Computed values

According to r²SCAN with HSE06 band edges, the Pd/AlGaAs2(110) interface (remark: this method failed a lab check: a barrier's change between two contacts on one III–V crystal; this method failed a lab check: a barrier's change between two nitrides or other such compounds on Si or Ge) has an electron barrier height of 1.01 eV and a hole barrier height of 0.73 eV.

At the r²SCAN+rVV10 with HSE06 band edges level, a MoO2(101) (P42/mnm)/AlGaN2(100) (Pmc21) [wurtzite (11-20)] stack (remark: this method failed a lab check: a barrier's change between two metals on one substrate) shows an electron barrier height of 1.69 eV and a hole barrier height of 2.70 eV.

At the r²SCAN+rVV10 with HSE06 band edges level, a Sb(01-15) (R-3m)/SrS(100) (Fm-3m) stack (remark: this method failed a lab check: a barrier's change between two metals on one substrate) shows an electron barrier height of 2.08 eV and a hole barrier height of 1.34 eV.

At the r²SCAN with hybrid band edges level, amorphous Al0.5Ga0.5O0.91N0.39 on GaN (remark: a learned potential made the glass; this method failed a lab check: barrier for electrons) shows a ΔEc (Al0.5Ga0.5O0.91N0.39 relative to GaN) of 1.02 eV.

According to r²SCAN+rVV10 with HSE06 band edges, a Cu(111) (Fm-3m)/PbTi3O7(001) (P21/m) stack (remark: this method failed a lab check: a barrier's change between two metals on one substrate) has an electron barrier height of 0.843 eV and a hole barrier height of 2.44 eV.

According to r²SCAN with HSE06 band edges, YTe on N-terminated diamond(111) (remark: this method failed its lab check) has an electron barrier height of 0.58 eV and a hole barrier height of 4.72 eV.

At the r²SCAN+rVV10 with HSE06 band edges level, Pm-3m TaIr3(100) on R-3m RbNdS2(10-14) (remark: this method failed a lab check: a barrier's change between two metals on one substrate; 4f levels left out) shows an electron barrier height of 0.386 eV and a hole barrier height of 2.69 eV.

At the r²SCAN+rVV10 with HSE06 band edges level, monolayer MoSSe (Se side down) on Sc(0001) (remark: the sheet didn't stay whole; this method failed a lab check: a barrier's change between two contacts, against spectra) shows an electron barrier height of 0.663 eV and a hole barrier height of 1.28 eV.